Computed values

r2SCAN+U+rVV10 predicts that columbite-type V₂NiO₆ in Pbcn has a unit cell volume (Z = 4) of 350.6 Å³. DFT-r2SCAN predicts that AlFe₄Hf₅ in P4/mmm (remark: doubtful) has a unit cell volume (10 atoms) of 162.0 Å³ and a volume per atom of 16.20 Å³. DFT-r2SCAN gives Ta₂Li₄S₇ in Cm a unit cell volume (26 atoms) of 493.5 Å³. DFT-PBEsol predicts that Sn₅Si₆Ge in P1 has a unit cell volume (Z = 1) of 270.6 Å³. HSE06+D3 predicts that kesterite ZnAg₂GeS₄ in I4̄ has a unit cell volume of 333.3 Å³, a number of formula units Z of 2 and a volume per atom of 20.83 Å³. DFT-r2SCAN gives VMo2N3 in P-6m2 a unit cell volume of 56.76 Å³, a number of formula units Z of 1 and a volume per atom of 9.460 Å³. DFT-PBEsol gives Hf2LiIn in P4/mmm a unit cell volume of 76.69 Å³ and a number of atoms in the cell of 4. DFT-r2SCAN predicts that BeMoN2 in R3m has a unit cell volume (hexagonal axes) of 105.5 Å³ and a number of atoms in the cell of 12.